At the r2SCAN level, cadmium beryllium telluride (Cd<sub>4</sub>BeTe<sub>5</sub>) (space group I-4, No. 82) shows a band gap E<sub>g</sub> neglecting spin-orbit coupling (r2SCAN) of 1.63 eV.
According to LDA, indium gallium selenide (In<sub>3</sub>GaSe<sub>4</sub>) (space group R3m, No. 160) (-1.5% biaxial strain in the (0001) plane) has a calculated minimum direct band gap of 0.459 eV.